CdI (space group P63/mmc) / HSE06+D3 / position of the strongest Raman peak above 50 cm⁻¹ (HSE06): 91 cm⁻¹ / Raman scattering efficiency of the strongest peak above 50 cm⁻¹ (HSE06): 3694.8 10⁻⁹ per cm and steradian / HSE06 differential Raman cross section per unit volume summed over all non-LO lines above 50 cm⁻¹: 4173.1 10⁻⁹ per cm and steradian / strongest-peak-to-total Raman area ratio A_peak/A_total (HSE06): 89 % / HSE06 maximum zone-center phonon frequency without the non-analytical term correction: 203 cm⁻¹